{"compound": "CsCl-type IrGa", "space_group": "Pm-3m", "method": "r2SCAN", "shear elastic modulus [GPa]": 69.1, "Young's modulus (Y) [GPa]": 190, "Poisson ratio": 0.37, "ρ [g cm⁻³]": 15.7, "incompressibility K [GPa]": 246, "universal anisotropy index A^U": 0.00}